DFT results

## chalcopyrite silver aluminum sulfide in I-42d, #122
r2SCAN+D4 results
unit cell volume: 335.5 Å³
number of atoms in the cell: 16

## shandite Ni₃Sn₂S₂
r2SCAN results
unit cell volume (hexagonal axes): 343.6 Å³
number of atoms in the cell: 21
volume per atom: 16.36 Å³

## δ-Pd₂Al₃
r2SCAN results
cell volume V: 79.50 Å³
number of formula units Z: 1

## AgSnF₅ in C2/c, #15
r2SCAN results
unit-cell volume: 462.0 Å³
number of atoms in the cell: 28

## CaRh₆Si₄ in P-6m2, #187
r2SCAN results
unit cell volume (11 atoms): 158.3 Å³

## WMo₆ in I4/mmm, #139
PET-OMat-S (machine-learned potential) results
volume of the conventional unit cell (Z = 2): 221.8 Å³

## NaSr₂InI₂Br₄ in P1, #1
HSE06 results
unit cell volume (Z = 1): 401.5 Å³
volume per atom: 40.15 Å³

## TiRuPdGa in I-4m2, #119
r2SCAN results
unit cell volume (Z = 2): 114.5 Å³